PBEsol gives Rb4Hg2O in C2/m a conventional cell volume (Z = 2) of 526.8 Å³. HSE06+D3 gives monoclinic AgSbTe$_{3}$ in C2/m, #12 a conventional cell volume (20 atoms) of 551.2 Å³. r2SCAN predicts that Mg14GaSn in Amm2 has a conventional cell volume of 708.5 Å³ and a number of atoms in the cell of 32. HSE06 predicts that rhombohedral LaAlO$_{3}$ in R$\bar{3}$c, #167 has a conventional cell volume (hexagonal axes) of 325.2 Å³, a number of atoms in the cell of 30 and a volume per atom of 10.84 Å³. r2SCAN predicts that tetragonal HfGeO$_{4}$ in I$\bar{4}$m2, #119 has a conventional cell volume of 146.5 Å³, a number of formula units Z of 2 and a volume per atom of 12.21 Å³. PBE+D3(BJ) predicts that ScB3N4 in P-6m2 has a conventional cell volume (8 atoms) of 84.43 Å³. r2SCAN gives tetragonal Ti$_{5}$W$_{3}$ in P4/mmm, #123 a conventional cell volume of 131.3 Å³ and a number of atoms in the cell of 8. WC predicts that rock salt MgTe has a conventional cell volume (Z = 4) of 207.1 Å³ and a volume per atom of 25.89 Å³.